formula	space group	method	total magnetic moment [μB/formula unit]
KNaWBr6	#163	r²SCAN+U+rVV10	2.00